DFT results

| formula | space group | system | method | remark | result |
|---|---|---|---|---|---|
| monoclinic HfO2 | P21/c | W on Hf's site next to interstitial O | r²SCAN | W_Hf–O_i(-2) is lower with its parts further apart | charge-state transition level (-2/-1) referenced to the VBM 3.72 eV |
| LiZnPO4 | I-4 | +1% uniaxial strain along [100] | r²SCAN | - | c lattice constant 7.367 Å; density 3.355 g/cm^3; mean NN distance 1.667 Å; minimum first-shell coordination distance d_min of Li 1.989 Å; longest Li bond length in the first coordination shell 1.993 Å; average transverse strain -0.329 % |
| Y3Mg3RhAl2 | P-62m | - | r²SCAN | - | interband imaginary permittivity ε″ at 3 eV 8.8; interband imaginary permittivity ε″ at 5 eV 6.2 |
| Mg4CuGa | I422 | (100) surface, ending in 2 Mg over CuGa | r²SCAN | - | directionally averaged tensile surface stress 0.7 N/m |